Calculated properties

formula & symmetry & case & method & remark & electron band mass [m₀] \\
\hline
Al$_{4}$AsPSb$_{2}$ & Cm & +1.5% uniaxial deformation along [001] & PBEsol & doubtful & 0.33 \\
C$_{12}$H$_{8}$FeMoN$_{2}$O$_{4}$ & P2$_{1}$/m & - & r2SCAN+rVV10 & - & 11.00 \\
C6H4N2O & P21/c & at 0.5 GPa & r2SCAN+D4 & doubtful: the result may have an error that comes from the set-up or the analysis & 8.17 \\
Cl$_{7}$InMg$_{2}$Rb$_{2}$ & I4/mmm & - & r2SCAN+rVV10 & - & 0.86 \\
RbCaPbF7 & Cmcm & - & r2SCAN & - & 0.96 \\
In3Al2P2Sb3 & R3m & - & HSE06 & doubtful: the gap is so narrow that the bands may be inverted & 0.09 \\
C$_{6}$HCl$_{2}$N$_{3}$O$_{6}$ & C2 & - & r2SCAN+D3(BJ) & doubtful & 7.22 \\
FeMg$_{3}$Mo$_{4}$O$_{24}$Sr$_{8}$ & C2/m & - & r2SCAN+U & - & 1.60 \\
CdF$_{3}$In & Pm$\bar{3}$m & - & mBJ & - & 0.60 \\
YbBO3 & R-3c & - & r2SCAN & - & 22.00 \\
NaPtPS4 & I4/mcm & - & r2SCAN & - & 0.63 \\
C$_{26}$H$_{38}$N$_{6}$Ni & C2/m & - & r2SCAN+rVV10 & - & 12.00 \\
Cs$_{4}$S$_{4}$Ti & P4$_{2}$/nmc & - & r2SCAN+rVV10 & - & 9.50 \\
CoZr6Cl15 & Im-3m & - & r2SCAN & - & 1.60 \\
F$_{5}$InNa$_{2}$ & Cmcm & - & r2SCAN & - & 0.66 \\
Ag2MoO2F4 & C2/m & - & r2SCAN+rVV10 & - & 5.90 \\
In10SnS14 & Pm & - & r2SCAN & - & 0.55 \\
BaS$_{3}$Zr & C2/m & - & HSE06 & - & 0.35 \\
tetragonal Be1 Cd1 P4 Si2 & I-4, tetragonal & - & r2SCAN & - & 0.46 \\
O$_{8}$Si$_{2}$V$_{3}$ & Pc & - & r2SCAN+U & - & 13.00 \\
Cd2Mg3S3Se2 & Imm2 & -0.8% biaxial strain in the (010) plane & PBEsol & - & 0.18 \\
monoclinic K1 N4 Re1 Th1 & P21/m, monoclinic & - & r2SCAN & - & 1.60 \\
Br$_{2}$HgI$_{2}$In$_{4}$ & C2/m & - & r2SCAN+rVV10 & - & 0.42 \\
CaCdAsH & P63mc & - & PBEsol+D3(BJ)-ATM & - & 0.45 \\
LaNa$_{2}$O$_{6}$Pu & P2$_{1}$/c & - & r2SCAN & - & 13.00 \\
Br$_{4}$CdV & C2/m & - & r2SCAN+U+rVV10 & - & 0.38 \\
CrSe$_{3}$Si & R$\bar{3}$ & - & mBJ & doubtful & 0.89 \\
Bi$_{2}$FeHf$_{2}$Pd & I$\bar{4}$2d & - & r2SCAN & - & 0.44 \\
Na4CeDy3S8 & R-3m & - & r2SCAN & - & 0.68 \\
BaCl$_{6}$CrNa & P312 & - & r2SCAN+U+rVV10 & - & 12.00 \\
AsP$_{6}$Sb & R3 & - & TASK & - & 0.78 \\
N$_{4}$O$_{2}$TiZr$_{3}$ & Cm & - & r2SCAN & doubtful & 1.07 \\